We ran r²SCAN on zabuyelite (Li2CO3) (C2/c) and found that its conventional cell volume (Z = 4) is 231.1 Å³.
We ran r²SCAN on TcFe5 (#123) and found that its conventional cell volume (Z = 1) is 72.60 Å³.